Simulation summary

[a symmetry test for piezoelectricity] Ni2Co(PO4)2 (P21/c, No. 14): (e31,f²/ε)_max = 0.0 GPa, hydrostatic piezoelectric charge coefficient = 0.0 pC/N, largest shear piezoelectric strain constant = 0.0 pC/N, maximum thickness-shear mode (TSM) coupling k² = 0.0 %